DFT results

| formula | symmetry | system | method | result | experiment |
|---|---|---|---|---|---|
| AuCu3-type In3Sc | - | - | PBEsol | ρ 7.319 g cm⁻³; mean nearest-neighbour distance 3.149 Å; lattice constant a 4.454 Å; mean Sc-site bond distance (CN = 12) 3.149 Å | a = 4.477 Å (Cu3Au type) |
| SnZnNi2 | No. 225 | - | r2SCAN | ρ 9.33 g cm⁻³; atomisation energy per atom 3.67 eV atom⁻¹; total DOS at the Fermi energy 0.42 per eV per atom | - |
| Tc2TaSi | No. 225 | - | r2SCAN | ρ 11.63 g cm⁻³; atomisation energy per atom 6.82 eV atom⁻¹; total DOS at the Fermi energy 0.56 per eV per atom | - |
| AgKF2 | No. 227 | - | r2SCAN+rVV10 | ρ 4.74 g cm⁻³; atomisation energy per atom 3.50 eV atom⁻¹ | - |
| Co2FeHf2Si | No. 63 | - | r2SCAN | ρ 11.25 g cm⁻³; atomisation energy per atom 5.75 eV atom⁻¹; total DOS at the Fermi energy 0.489 per eV per atom | - |
| Ca2Rb3H7 | No. 139 | - | PBE | ρ 2.33 g cm⁻³; energy relative to the most stable decomposition products 12 meV atom⁻¹; atomisation energy per atom 2.18 eV atom⁻¹ | - |
| monoclinic lanthanum nickel manganite | - | - | r2SCAN | ρ 6.99 g cm⁻³; energy relative to the most stable decomposition products -45 meV atom⁻¹; atomisation energy per atom 6.12 eV atom⁻¹ | - |
| ReMoO6 | No. 129 | - | r2SCAN+U | ρ 5.82 g cm⁻³; energy relative to the most stable decomposition products 20 meV atom⁻¹; total DOS at the Fermi energy 0.18 per eV per atom | - |
| In4Mg3Na | No. 123 | - | r2SCAN | ρ 4.90 g cm⁻³; energy relative to the most stable decomposition products 15 meV atom⁻¹; atomisation energy per atom 2.14 eV atom⁻¹; total DOS at the Fermi energy 0.37 per eV per atom | - |
| AgTlF4 | No. 119 | - | r2SCAN+rVV10 | ρ 5.71 g cm⁻³; atomisation energy per atom 3.18 eV atom⁻¹ | - |
| K2BaNi2P2 | C2/m | - | r2SCAN+rVV10 | ρ 3.98 g cm⁻³; energy relative to the most stable decomposition products 109 meV atom⁻¹; atomisation energy per atom 3.57 eV atom⁻¹; total DOS at the Fermi energy 0.36 per eV per atom | - |
| zinc-blende gallium(III) arsenide | - | +1.5% biaxial strain in the (001) plane | PBEsol | ρ 5.210 g cm⁻³; mean nearest-neighbour distance 2.465 Å; min. As–1NN distance 2.465 Å; maximum first-shell bond length around arsenic 2.465 Å | unstrained GaAs (cubic, F-43m): density = 5.31 g/cm³ (298 K) |
| Ga2IrEu | No. 63 | - | r2SCAN | ρ 10.02 g cm⁻³; atomisation energy per atom 4.43 eV atom⁻¹; total DOS at the Fermi energy 0.76 per eV per atom | - |
| θ-Ga2Cu | - | - | r2SCAN | ρ 7.40 g cm⁻³; energy relative to the most stable decomposition products 20 meV atom⁻¹; atomisation energy per atom 3.27 eV atom⁻¹; total DOS at the Fermi energy 0.23 per eV per atom | - |
| VBO4 | No. 82 | - | r2SCAN+rVV10 | ρ 2.63 g cm⁻³; energy relative to the most stable decomposition products 35 meV atom⁻¹; atomisation energy per atom 6.27 eV atom⁻¹ | - |
| Zn2Ir2BaB | No. 123 | - | r2SCAN | ρ 10.41 g cm⁻³; atomisation energy per atom 4.69 eV atom⁻¹; total DOS at the Fermi energy 0.33 per eV per atom | - |
| MgKI3 | No. 176 | - | r2SCAN+rVV10 | ρ 3.85 g cm⁻³; energy relative to the most stable decomposition products 43 meV atom⁻¹; atomisation energy per atom 2.79 eV atom⁻¹ | - |
| Ta2AgLiO6 | No. 155 | 1 + 1 superlattice | PBEsol | ρ 8.358 g cm⁻³; mean nearest-neighbour distance 2.026 Å; lattice constant a 5.348 Å; unit-cell edge length c 13.78 Å; average distance between Ag and its 3 nearest neighbours 2.279 Å; average distance between Li and its 3 nearest neighbours 2.083 Å | - |
| Sn3SrS4 | No. 8 | - | r2SCAN | ρ 4.51 g cm⁻³; energy relative to the most stable decomposition products 23 meV atom⁻¹; atomisation energy per atom 3.89 eV atom⁻¹ | - |
| Au4Cs | No. 187 | - | r2SCAN | ρ 11.95 g cm⁻³; energy relative to the most stable decomposition products 104 meV atom⁻¹; total DOS at the Fermi energy 0.23 per eV per atom | - |
| La2SCl2 | No. 164 | - | PBE | ρ 4.12 g cm⁻³; energy relative to the most stable decomposition products -38 meV atom⁻¹; atomisation energy per atom 5.10 eV atom⁻¹; total DOS at the Fermi energy 0.39 per eV per atom | - |
| Ir2RuB2 | No. 160 | - | r2SCAN | ρ 15.08 g cm⁻³; atomisation energy per atom 6.81 eV atom⁻¹; total DOS at the Fermi energy 0.56 per eV per atom | - |
| CoV2O6 | C2 | - | r2SCAN+U | ρ 2.86 g cm⁻³; energy relative to the most stable decomposition products 31 meV atom⁻¹ | - |
| Sn4Cu4La3 | No. 71 | - | r2SCAN | ρ 7.55 g cm⁻³; energy relative to the most stable decomposition products 6 meV atom⁻¹; atomisation energy per atom 4.24 eV atom⁻¹; total DOS at the Fermi energy 0.26 per eV per atom | - |
| TcVI6 | No. 157 | - | r2SCAN+rVV10 | ρ 5.39 g cm⁻³; energy relative to the most stable decomposition products -34 meV atom⁻¹; atomisation energy per atom 3.03 eV atom⁻¹ | - |
| α-NaFeO2-type HfSrN2 | - | - | r2SCAN | ρ 8.56 g cm⁻³; energy relative to the most stable decomposition products 17 meV atom⁻¹; atomisation energy per atom 6.03 eV atom⁻¹ | - |
| OsPS | P21/c | - | PBE | ρ 9.01 g cm⁻³; atomisation energy per atom 5.51 eV atom⁻¹ | density = 9.24 g/cm³ (arsenopyrite type, 298 K, X-ray density) |
| Cd6Ba2Li11 | No. 166 | - | r2SCAN | ρ 3.81 g cm⁻³; atomisation energy per atom 1.65 eV atom⁻¹ | - |
| Fe2AsSe3 | No. 12 | - | r2SCAN | ρ 7.27 g cm⁻³; atomisation energy per atom 3.53 eV atom⁻¹ | - |
| Bi3Pd8Li5 | No. 221 | - | r2SCAN+rVV10 | ρ 9.95 g cm⁻³; atomisation energy per atom 3.61 eV atom⁻¹; total DOS at the Fermi energy 0.44 per eV per atom | - |
| Ag3BO3 (silver orthoborate) | No. 155 | - | r2SCAN | ρ 6.79 g cm⁻³; energy relative to the most stable decomposition products 59 meV atom⁻¹; atomisation energy per atom 4.28 eV atom⁻¹; total DOS at the Fermi energy 0.14 per eV per atom | - |
| ScLiRb2I6 | No. 87 | - | r2SCAN+rVV10 | ρ 4.29 g cm⁻³; atomisation energy per atom 3.16 eV atom⁻¹ | - |